Simulation summary

Task: estimate the DFT (r2SCAN) result for SrCoAl6 [P4/mmm].
Answer: Co 3d PDOS per atom integrated over occupied states 8.1, centroid of the occupied Co 3d PDOS (EF = 0) -1.33 eV, Al 3p PDOS per atom integrated over occupied states 2.3 and centroid of the occupied Al 3p PDOS (EF = 0) -2.99 eV

Q: What does hybrid DFT (HSE06) give for lithium indium antimonide (LiInSb2) [Pca21]?
A: The calculated minimum vertical gap between the valence and conduction bands is 0.26 eV.

Task: estimate the r2SCAN+U result for rubidium lithium uranium chloride (RbLiUCl6) [P-31c].
Answer: valence-band effective DOS at room temperature 1.6e+21 cm⁻³, separation of the two highest valence bands in the VBM spin channel 0.00 eV and E_VBM − E_VBM(opposite spin) 1.53 eV

Q: What does r2SCAN+rVV10 give for Y[B(OH)4](SO4)·2H2O [P-1]?
A: The V/N is 9 Å³/atom.

Task: estimate the r2SCAN + spin-orbit coupling result for electron carriers in cesium platinum fluoride (Cs2PtF6) [P-3m1] (remark: The electrons are so heavy that they may hop rather than move in bands, which the calculation assumes).
Answer: peak thermoelectric power factor per relaxation time at room temperature 8.8 ×10¹⁰ W/(m K² s), peak thermoelectric power factor per relaxation time at 600 K 8.0 ×10¹⁰ W/(m K² s) and peak thermoelectric power factor per relaxation time at 900 K 6.3 ×10¹⁰ W/(m K² s)

Q: What does r2SCAN+U and HSE06 give for barium erbium nickel oxide (BaEr2NiO5) [Immm]?
A: The total (electronic + ionic) dielectric constant is 20.

Q: What does r2SCAN+rVV10 give for intermetallic W3Mo2Ni [Amm2]?
A: The ΔHf is 0.2 eV per atom.

Q: What does r2SCAN+rVV10 give for Tl2GeSe3 [P-1]?
A: The V/N is 29 Å³/atom.

Q: What does r2SCAN+rVV10 give for the (110) surface of ordered Mg0.5Cd0.5Te [Pmn21] (MgCdTe2 termination above MgCdTe2)?
A: The surface energy per unit area is 0.4 J m-2.

Q: What does DFT (r2SCAN) give for Ba2Pd5Ag5 [Pmmm]?
A: The R(450 nm) is 52 %, the R(550 nm) is 54 %, the R(633 nm) is 57 % and the R(650 nm) is 57 %.

Task: estimate the DFT (LDA) result for a B-on-C substitution (B_C) (site 3 of 3) in KHgC3N3S3 [P21/m] (1 in every 12 substituted).
Answer: calculated maximum gap around the Fermi energy 1.828 eV and calculated HOMO-LUMO gap 0.000 eV

Task: estimate the DFT (r2SCAN) result for LiB(OH)4 [Pbca] (remark: without LO-TO splitting).
Answer: top zone-centre optical mode 3620 cm^-1